* Mn4GaAlC2 [No. 187]: DFT (r2SCAN) largest spin moment within a sphere 2.40 μB, mean spin splitting in the top 1 eV of filled states 0.034 eV, mean spin splitting in the bottom 1 eV of empty states 0.019 eV, largest spin polarisation of a current 0.0 %, best other order less best altermagnet 14 meV per magnetic atom
* EuRuGa [No. 129]: DFT (r2SCAN) plasma frequency 3.05 eV, rms Fermi velocity 2.63 ×10⁵ m/s, resistivity times mean free path 16.5 ×10⁻¹⁶ Ω m², lowest plasma frequency 2.52 eV, highest plasma frequency 3.28 eV, resistivity times mean free path along best axis 15.0 ×10⁻¹⁶ Ω m²
* Ca2BN [No. 12]: r2SCAN+rVV10 absorption of a small sphere in water (400 to 700 nm) 41 μm²/μm³, absorption of a small sphere in water (700 to 1350 nm) 13 μm²/μm³
* Sr3Mg2Li2As4 [No. 164]: r2SCAN0 calculated band gap 2.64 eV
* BiSc3S6 [No. 11], T = 600 K: DFT (r2SCAN) median speed (heat carriers along the worst direction) 1.2 km/s, median lifetime (heat carriers along the worst direction) 2.5 ps
* Cu2ZnSiS4 [Pmn21]: revPBE+D3 calculated band gap 1.61 eV; vs expt.: band gap 2.97 eV (wurtz-stannite, 300 K, indirect)
* BaErAgSe3 [No. 63]: r2SCAN+rVV10 bulk over shear modulus 1.86, longitudinal sound speed 3.62 km/s, transverse sound speed 2.03 km/s, mean sound speed 2.26 km/s, Debye temperature 226 K, minimum lattice thermal conductivity 0.48 W/(m K)
* SrRuIrGa2 (100) [No. 119], 12.7 Å thin film: DFT-PBEsol surface energy 1.52 J/m2
* Li4Sr3P4 [No. 71]: DFT (r2SCAN) mean Bader charge (Li) 0.86 e, mean Bader charge (Sr) 1.39 e, mean Bader charge (P) -1.90 e
* CaPtGa2O5 [No. 56]: DFT (r2SCAN) energy of formation -1.96 eV/atom
* VMnRuZn [No. 216]: DFT (r2SCAN) unscreened plasma energy of free electrons 3.76 eV, lowest plasmon 15.51 eV, sunlight absorbed by an opaque piece 43 %, daylight through a 10 nm film 20 %, mean interband ε2 from 800 to 2500 nm 37
* Ag2MnAlSe4 (110) [No. 82], terminated by a half-occupied layer of Se over AgAl: r2SCAN+rVV10 work function 5.74 eV
* Na3MnH8 [No. 121]: DFT (r2SCAN) gap slope with pressure 38.7 meV/GPa, calculated gap slope with log volume -1.50 eV, calculated least direct gap slope with log volume -2.13 eV, hydrostatic bulk modulus 38.8 GPa
* Ba2YF8 [No. 12]: DFT (r2SCAN) states at the Fermi level per eV per atom of its element (Ba 5d) 0.025, states at the Fermi level per eV per atom of its element (Y 4d) 0.034, states at the Fermi level per eV per atom of its element (F 2p) 0.97
* GdNi4B [P6/mmm], (10-11) surface, ending in half a plane of Gd over Ni: DFT (r2SCAN) work function 3.67 eV
* PrNiGa [No. 62]: DFT (r2SCAN) plasma frequency 2.81 eV, rms Fermi velocity 3.05 ×10⁵ m/s, resistivity times mean free path 20.3 ×10⁻¹⁶ Ω m², lowest plasma frequency 2.71 eV, highest plasma frequency 2.88 eV, resistivity times mean free path along best axis 19.0 ×10⁻¹⁶ Ω m²